Computed values

According to DFT-r2SCAN, RuW7 (C2/m) has an average nearest-neighbor distance at the 14-coordinate Ru site of 2.909 angstrom.